Simulation summary

According to DFT-r2SCAN, NaAcRe2O6 [No. 63] has a unit cell volume (40 atoms) of 499.2 Å³. According to DFT-PBEsol, Ca6CoPdTi2O12 [R32] (remark: doubtful: a missing or small moment may come from starting with too little spin, or none) has a unit cell volume (hexagonal axes, 66 atoms) of 786.3 Å³ and a volume per atom of 11.91 Å³.